Calculated properties

We ran PBEsol on cubic Bi$_2$Na$_6$SC$_4$O$_{16}$ [Fd$\bar{3}$] and found that its volume of the conventional unit cell is 2986 Å³ and its number of atoms in the cell is 232. We ran PBEsol on orthorhombic V$_3$B$_4$ [Immm] and found that its volume of the conventional unit cell (Z = 2) is 116.7 Å³. When orthorhombic HgMgS$_2$ [Pmn2$_1$] is calculated with HSE06, the volume of the conventional unit cell is 193.8 Å³ and the number of formula units Z is 2. We ran Stillinger-Weber (force field) on Hg2Cd3Se4Te [Imm2] and found that its volume of the conventional unit cell (20 atoms) is 579.6 Å³. When rhombohedral ordered W$_{0.5}$Mo$_{0.5}$O$_3$ [R3m] is calculated with r2SCAN, the volume of the conventional unit cell (hexagonal axes, 24 atoms) is 337.9 Å³. When tetragonal AgNi$_4$Ca$_2$Sb$_3$ [P$\bar{4}$m2] is calculated with r2SCAN+rVV10, the volume of the conventional unit cell is 188.2 Å³, the number of formula units Z is 1 and the volume per atom is 18.82 Å³. When orthorhombic Bi$_3$Ni$_3$Ti$_2$ [Fddd] is calculated with r2SCAN+rVV10, the volume of the conventional unit cell is 2469 Å³ and the number of formula units Z is 16. When monoclinic Na2PuGeS4 [No. 10] is calculated with r2SCAN, the volume of the conventional unit cell is 177.8 Å³, the number of atoms in the cell is 8 and the volume per atom is 22.23 Å³. When PtAu2Cu9 [P-3m1] is calculated with EAM (force field), the volume of the conventional unit cell is 151.5 Å³ and the number of formula units Z is 1. When Cu2O [Pn-3m] is calculated with rigid-ion Morse (force field), the volume of the conventional unit cell (Z = 2) is 77.88 Å³ and the volume per atom is 12.98 Å³. When Ti4Al [Imma] is calculated with r2SCAN, the volume of the conventional unit cell (Z = 4) is 331.1 Å³. We ran r2SCAN+rVV10 on triclinic USe2O7 [No. 2] and found that its volume of the conventional unit cell is 666.8 Å³, its number of atoms in the cell is 40 and its volume per atom is 16.67 Å³. When BaPb2Sc4O9 [R-3m] is calculated with PBEsol, the volume of the conventional unit cell (hexagonal axes, 48 atoms) is 667.6 Å³ and the volume per atom is 13.91 Å³. We ran r2SCAN on monoclinic MgSiAsP [Cc] and found that its volume of the conventional unit cell (Z = 4) is 353.1 Å³. When Sb2AlP3 [I-4m2] is calculated with PET-OMAD-S (machine-learned potential), the volume of the conventional unit cell is 297.5 Å³, the number of atoms in the cell is 12 and the volume per atom is 24.79 Å³. We ran r2SCAN+rVV10 on triclinic SbNOF6 [No. 1] and found that its volume of the conventional unit cell (9 atoms) is 116.9 Å³.